Calculated properties

- IrMoTaTi (F-43m): HSE06 (remark: without LO-TO splitting) highest zone-center phonon 257 cm-1
- Am6O12Te (R-3): r2SCAN mean Bader basin volume (Am) 17.9 Å³, mean Bader basin volume (Te) 9.1 Å³, mean Bader basin volume (O) 13.8 Å³
- ordered Hf0.5Ti0.5N (P4/mmm), (001) surface plane, TiN termination above HfN: r2SCAN work function 2.84 eV
- Fe4Si2TiV (P4/mmm): r2SCAN formation energy -0.42 eV/atom
- Co2Ni2Rh (C2/m): r2SCAN interband ε2 (3 eV) 15, interband ε2 (5 eV) 4.9
- InPtU (P-62m): r2SCAN volume 22.3 Å³/atom
- CaAu5/β-Ga2O3(100): r2SCAN interface energy -1.21 J/m²
- AgAsO6Te (P-31c), Sr_{Ag} defect, chemical potentials set by the host's decomposition products: r2SCAN with HSE06 band edges (remark: further charges may be stable) formation energy with Fermi level in mid gap 0.24 eV
- CrS6V2 (C2/m): rev-vdW-DF2 (remark: doubtful) density of states within about 0.2 eV of the Fermi level 0.462 states/eV per atom
- Mg2Hf2Pt3 (R-3m): r2SCAN permittivity at 633 nm (ε1) -4.9, permittivity at 633 nm (ε2) 24
- Co2HfSi2 (I4/mmm), (110) plane strained biaxially by +2%, remaining dimensions unchanged: WC density of states within about 0.2 eV of the Fermi level 0.527 states/eV per atom
- AlGaInTe3 (Cm): HSE06+D3(BJ) theoretical band gap 1.78 eV
- Mn2PaTe6Tl3 (C2/m): r2SCAN+rVV10 field gradient Vzz (Mn) 0.176 ×10²¹ V/m², field gradient's asymmetry (Mn) 0.20, quadrupole coupling size (Mn) 1.40 MHz, highest NQR line (Mn) 0.418 MHz
- SrAl2Si2 (P-3m1), (10-10) surface, ending in Sr over AlSi and, on the other side, ending in AlSi over AlSi: r2SCAN mean surface energy 1.12 J/m², mean tensile surface stress averaged over directions 0.6 N/m
- HfPd3/AlP(001): r2SCAN with HSE06 band edges (remark: this method failed its lab check) electron barrier 0.81 eV, hole barrier 1.45 eV
- CoTiZr (Imma): r2SCAN mean spins within spheres (Co) 0.35 μB